First-principles data

HSE gives calcium pyrotantalate [P2$_{1}$] a computed minimum direct energy gap of 4.94 eV.
HSE predicts that As$_{4}$SiSnZn$_{2}$ [I$\bar{4}$2m] has a computed minimum direct energy gap of 0.78 eV, a computed E$_{g}$^SOC of 0.65 eV and a computed minimum direct band gap with spin-orbit coupling of 0.67 eV.